Calculations on orthorhombic AgZnGa$_{2}$ in Pmna, #53 with DFT (r2SCAN) yield a ⟨q$_{Bader}$⟩(Ag) of -0.29 e, a ⟨q$_{Bader}$⟩(Zn) of 0.17 e and a ⟨q$_{Bader}$⟩(Ga) of 0.06 e.

With r2SCAN+rVV10, we obtain for orthorhombic SrYAgTe$_{2}$S in Cmcm, #63 (temperature: 600 K) a percentage ratio of third-order to harmonic forces under classical thermal sampling of 29, a four-phonon percentage of the total scattering rate of heat-carrying phonons of 15 and a percent of lattice heat conduction due to interband phonon tunneling of 18.

Calculations on tetragonal ordered Mg$_{0.5}$Zn$_{0.5}$SiAs$_{2}$ in I$\bar{4}$, #82 with DFT (r2SCAN) yield a mass-specific isochoric heat capacity at 298 K of 0.399 kJ/(kg K).

With DFT (PBEsol), we obtain for Y3BiO2S4 in Cm a bulk modulus B$_{0}$ of 93 GPa.

With CAM-B3LYP+SOC, we obtain for tetragonal cadmium orthosilicate (Cd$_{2}$SiO$_{4}$) in I$\bar{4}$2d, #122 a computed electronic band gap of 6.47 eV.

Calculations on tetragonal Gd$_{2}$MgNi$_{2}$ in P4/mbm, #127 with DFT (r2SCAN) yield a saturation magnetisation μ_0M_s of 0.00 T, an absolute DOS spin polarization at E$_{F}$ of 0.00 % and an energetic preference for ferromagnetism over the lowest-lying alternative ordering of -16 meV per magnetic atom.

With DFT (r2SCAN), we obtain for orthorhombic SrCaZn$_{3}$ in Cmcm, #63 an electrical resistivity at 300 K of 28.3 μΩ-cm.

Calculations on beta-copper mercury iodide in I$\bar{4}$2m, #121 with r2SCAN+rVV10 yield a ΔH$_{f}$ of -0.25 eV/atom.

With DFT (r2SCAN), we obtain for monoclinic ordered CaAl$_{0.5}$In$_{1.5}$O$_{4}$ in Pm, #6 a mean electronic dielectric constant ε$_{∞}$ of 3.658 and a zero-frequency electronic refractive index (directional average) of 1.913.

With HSE03, we obtain for the (0001) facet of trigonal Mg$_{3}$Pd$_{4}$Al$_{2}$ in P$\bar{3}$m1, #164 (8.4 Å thin film) an E$_{vac}$ − E$_{F}$ of 3.25 eV.

With r2SCAN+U+rVV10, we obtain for Cl8Co2KRh in R-3 a conduction-band density-of-states effective mass of 12 m₀, an effective DOS N$_{c}$ (T = 300 K) of 1e+21 cm⁻³, an energy offset of the next same-spin conduction band of 0.00 eV, an energy separation to the opposite-spin conduction band minimum of 0.12 eV, an effective hole mass of 4.6 m₀ and a hole density-of-states effective mass of 9.7 m₀.

Calculations on a NbB$_{2}$/InGaP$_{2}$(001) Schottky junction with r2SCAN with HSE06 band edges (remark: this method failed a lab check: a barrier's change between two contacts on one III–V crystal; this method failed a lab check: a barrier's change between two nitrides or other such compounds on Si or Ge) yield an electron Schottky barrier of 0.82 eV and a hole Schottky barrier of 0.92 eV.